* Sc2Se3O10 [P21/c], substitutional F on the O site, atomic position 4e: 0.23, 0.53, 0.48: r2SCAN with HSE06 band edges (+/0) defect level above the top of the valence band 2.70 eV, (+/0) defect level below the bottom of the conduction band 2.96 eV, (0/−) defect level above the top of the valence band 3.33 eV, (0/−) defect level below the bottom of the conduction band 2.33 eV
* YMgInS4 [Imma], Y vacancy: r2SCAN with HSE06 band edges (remark: further charges may be stable) (3+/+) defect level above the top of the valence band 0.36 eV, (3+/+) defect level below the bottom of the conduction band 1.35 eV, (+/−) defect level above the top of the valence band 1.09 eV, (+/−) defect level below the bottom of the conduction band 0.63 eV
* Al2Mg2Se5 [P-3m1], Se antisite on the Al site: HSE06 (−/3−) defect level above the top of the valence band 1.61 eV, (−/3−) defect level below the bottom of the conduction band 0.52 eV
* strontium metasilicate [P-1], substitutional N on the O site, Wyckoff position 2i (0.44, 0.69, 0.86): HSE06 (+/0) defect level above the top of the valence band 0.50 eV, (+/0) defect level below the bottom of the conduction band 5.69 eV, (0/−) defect level above the top of the valence band 2.46 eV, (0/−) defect level below the bottom of the conduction band 3.73 eV
* cubic yttrium oxide [Ia-3], substitutional Ge on the Y site adjacent to substitutional Ca on the Y site: HSE06 (remark: some electrons of Ca_Y–Ge_Y(-3) may be the host's own) (2−/3−) defect level above the top of the valence band 5.33 eV, (2−/3−) defect level below the bottom of the conduction band 0.33 eV
* SnSr3As4 [Pnma], missing As atom, Wyckoff site 4c, atomic coordinates 0.18, 0.25, 0.79: r2SCAN+rVV10 with HSE06 band edges (remark: further charges may be stable) (+/−) defect level above the top of the valence band 0.98 eV, (+/−) defect level below the bottom of the conduction band 0.16 eV
* strontium germanate [P-1], substitutional N on the O site, Wyckoff position 2i (0.31, 0.63, 0.67): r2SCAN with HSE06 band edges (3+/+) defect level above the top of the valence band 0.91 eV, (3+/+) defect level below the bottom of the conduction band 4.34 eV, (+/0) defect level above the top of the valence band 1.60 eV, (+/0) defect level below the bottom of the conduction band 3.65 eV, (0/−) defect level above the top of the valence band 2.35 eV, (0/−) defect level below the bottom of the conduction band 2.89 eV
* 1T-titanium disulfide, substitutional Cl on the S site: HSE06 (+/0) defect level above the top of the valence band 0.62 eV, (+/0) defect level below the bottom of the conduction band 0.00 eV
* antifluorite potassium hexachloroplatinate, substitutional O on the Cl site: r2SCAN+rVV10 with HSE06 band edges (0/−) defect level above the top of the valence band 2.84 eV, (0/−) defect level below the bottom of the conduction band 0.23 eV
* orthorhombic antimony selenide, Sb self-interstitial: HSE06 (3+/+) defect level above the top of the valence band 0.64 eV, (3+/+) defect level below the bottom of the conduction band 0.81 eV, (+/−) defect level above the top of the valence band 1.11 eV, (+/−) defect level below the bottom of the conduction band 0.34 eV
* Ag5LaBa2S6 [C2/m], missing S atom, Wyckoff position 4i (0.41, 0, 0.26): r2SCAN with HSE06 band edges (remark: further charges may be stable; From another starting structure this defect rearranged the whole cell, so a lower form exists, its energies are upper limits, and its levels may be wrong) (2+/0) defect level above the top of the valence band 0.71 eV, (2+/0) defect level below the bottom of the conduction band 1.54 eV
* Cd7ZnTe8 [F-43m], F on Te's site, site 16e at 0.38 0.38 0.38: HSE06 (+/−) defect level above the top of the valence band 1.32 eV, (+/−) defect level below the bottom of the conduction band 0.28 eV
* baddeleyite-type hafnium oxide, N in an interstitial position adjacent to substitutional Ta on the Hf site: PBE0 (remark: Ta_Hf–N_i can rearrange into a lower defect) (4+/3+) defect level above the top of the valence band 1.52 eV, (3+/2+) defect level above the top of the valence band 2.18 eV, (2+/0) defect level above the top of the valence band 2.57 eV, (3−/4−) defect level above the top of the valence band 6.06 eV
* ZnCaSrP2 [Cmc21], substitutional Li on the Sr site: r2SCAN with HSE06 band edges (0/−) defect level above the top of the valence band 0.02 eV, (0/−) defect level below the bottom of the conduction band 0.98 eV
* double perovskite barium magnesium tungstate, substitutional Co on the Mg site: HSE06 (3+/2+) defect level above the top of the valence band 0.50 eV, (3+/2+) defect level below the bottom of the conduction band 3.82 eV, (2+/+) defect level above the top of the valence band 0.60 eV, (2+/+) defect level below the bottom of the conduction band 3.72 eV, (+/0) defect level above the top of the valence band 1.33 eV, (+/0) defect level below the bottom of the conduction band 2.98 eV
* BiYO3 [Pnma], substitutional Fe on the Y site: HSE06 (2+/0) defect level above the top of the valence band 0.14 eV, (2+/0) defect level below the bottom of the conduction band 3.80 eV, (0/−) defect level above the top of the valence band 1.69 eV, (0/−) defect level below the bottom of the conduction band 2.25 eV
* Ga4ZnAs4S [R3m], substitutional Li on the Zn site: r2SCAN with HSE06 band edges (0/−) defect level above the top of the valence band 0.04 eV, (0/−) defect level below the bottom of the conduction band 1.39 eV
* InSe3 [P1], Se vacancy, site 1a at 0.98 0.73 0.35: DD-RSH-CAM (remark: further charges may be stable) (2+/+) defect level above the top of the valence band 0.10 eV, (2+/+) defect level below the bottom of the conduction band 1.49 eV, (+/0) defect level above the top of the valence band 0.40 eV, (+/0) defect level below the bottom of the conduction band 1.18 eV
* strontium metavanadate [C2/m], substitutional La on the Sr site: r2SCAN with HSE06 band edges (remark: The perfect crystal gains by a distortion that a defect or a carrier set off in another calculation, so it is probably unstable at 0 K, and these numbers are for the undistorted form) (+/0) defect level above the top of the valence band 2.96 eV, (+/0) defect level below the bottom of the conduction band 1.03 eV
* scandium(III) telluride [Fddd], missing Te atom, Wyckoff position 32h (0.12, 0.37, 0.54): r2SCAN+rVV10 with HSE06 band edges (remark: further charges may be stable) (2+/+) defect level above the top of the valence band 0.56 eV, (2+/+) defect level below the bottom of the conduction band 0.04 eV, (+/0) defect level above the top of the valence band 0.59 eV, (+/0) defect level below the bottom of the conduction band 0.01 eV
* BiSb3Se6 [P21/m], substitutional Sn on the Sb site, atomic position 2e: 0.94, 0.25, 0.17: r2SCAN+rVV10 with HSE06 band edges (0/−) defect level above the top of the valence band 0.00 eV, (0/−) defect level below the bottom of the conduction band 0.83 eV
* AlZnPSe [R3m], H in an interstitial position: HSE06 (+/−) defect level above the top of the valence band 1.52 eV, (+/−) defect level below the bottom of the conduction band 1.40 eV
* scheelite-type scandium vanadate, substitutional Fe on the Sc site: HSE06 (remark: further charges may be stable) (0/−) defect level above the top of the valence band 2.44 eV, (0/−) defect level below the bottom of the conduction band 1.54 eV
* TbLiSe2 [R-3m], substitutional F on the Se site: r2SCAN with HSE06 band edges (remark: further charges may be stable; 4f levels left out) (+/0) defect level above the top of the valence band 2.29 eV, (+/0) defect level below the bottom of the conduction band 0.02 eV
* ordered Mg0.8Zn0.2O [C2/m], substitutional Al on the Mg site, Wyckoff position 4i (0.2, 0, 0.8): r2SCAN with HSE06 band edges (+/0) defect level above the top of the valence band 5.36 eV, (+/0) defect level below the bottom of the conduction band 0.04 eV
* corundum (alumina), substitutional Ge on the Al site adjacent to substitutional F on the O site: HSE06 (remark: some electrons of F_O–Ge_Al(-3) may be the host's own) (0/3−) defect level above the top of the valence band 7.35 eV, (0/3−) defect level below the bottom of the conduction band 0.75 eV
* ordered Hf0.5Zr0.5O2 [P-1], substitutional N on the O site, Wyckoff position 2i (0.43, 0.17, 0.34): HSE06 (remark: further charges may be stable) (3+/2+) defect level above the top of the valence band 1.55 eV, (3+/2+) defect level below the bottom of the conduction band 3.88 eV, (2+/+) defect level above the top of the valence band 1.61 eV, (2+/+) defect level below the bottom of the conduction band 3.82 eV, (+/0) defect level above the top of the valence band 1.91 eV, (+/0) defect level below the bottom of the conduction band 3.52 eV
* ordered Ga0.5Al0.5Sb [I-42d], H in an interstitial position: r2SCAN+rVV10 with HSE06 band edges (+/−) defect level above the top of the valence band 0.38 eV, (+/−) defect level below the bottom of the conduction band 1.03 eV
* ordered Ga0.75Al0.25N [Cm], H in an interstitial position: HSE06 (+/−) defect level above the top of the valence band 2.84 eV, (+/−) defect level below the bottom of the conduction band 0.89 eV
* ordered Sb2Se0.75S2.25 [P-1], substitutional Sn on the Sb site, Wyckoff position 2i (0.14, 0.82, 0.53): DD-RSH-CAM (+/−) defect level above the top of the valence band 0.58 eV, (+/−) defect level below the bottom of the conduction band 1.08 eV
* alpha-neodymium metaborate, Nd self-interstitial: HSE06 (remark: 4f levels left out) (3+/2+) defect level above the top of the valence band 4.11 eV, (3+/2+) defect level below the bottom of the conduction band 3.27 eV, (0/−) defect level above the top of the valence band 6.20 eV, (0/−) defect level below the bottom of the conduction band 1.18 eV, (−/2−) defect level above the top of the valence band 6.33 eV, (−/2−) defect level below the bottom of the conduction band 1.05 eV
* ordered Mg0.5Cd0.5Te0.25Se0.75 [C2], missing Te atom: DD-RSH-CAM (remark: further charges may be stable) (2+/0) defect level above the top of the valence band 1.76 eV, (2+/0) defect level below the bottom of the conduction band 1.26 eV